- P63/mmc C(0001) on Cmcm InPO4(112): r2SCAN+rVV10 (remark: this method failed a lab check: work of separation) work of separation 0.25 J/m²
- NaP in P212121, N on P's site, site 4a at 0.11 0.56 0.53: r2SCAN with HSE06 band edges number of singly occupied orbitals in the +1 charge state 1, number of singly occupied orbitals in the 0 charge state 0.00, number of singly occupied orbitals in the -1 charge state 1
- Ca3AgAl3Ge2 in P-62m, (10-10) surface, ending in Ca over Ge: r2SCAN workfunction 2.92 eV
- CaIn2Ga2 in I4/mmm: r2SCAN free-carrier plasma frequency 4.83 eV, rms electron group velocity at E_F 9.36 ×10⁵ m/s, ρλ 21.3 ×10⁻¹⁶ Ω m², smallest principal plasma frequency 3.28 eV, largest principal plasma frequency 5.45 eV, product of bulk resistivity and mean free path (ρ_0λ) along the optimal axis 17.6 ×10⁻¹⁶ Ω m²